formula & symmetry & method & mean electron effective mass [m_e] \\
\hline
Zn2SeS & P-4m2 & r2SCAN & 0.16 \\